{"formula": "cubic Ca3PI3", "sg": "I4132", "xc": "r2SCAN", "cell volume [Å³]": 1897, "number of atoms in the cell": 56}
{"formula": "tetragonal ZnBeO2", "sg": "I-42d", "xc": "SevenNet-0 (machine-learned potential)", "cell volume (16 atoms) [Å³]": 148.8}
{"formula": "monoclinic Cd6SSe2Te3", "sg": "C2/m", "xc": "PET-OMat-S (machine-learned potential)", "cell volume (24 atoms) [Å³]": 618.3}
{"formula": "rhombohedral Fe3Se3S", "sg": "R-3m", "xc": "HSE06", "remark": "doubtful", "cell volume (hexagonal axes) [Å³]": 874.3, "number of formula units Z": 6}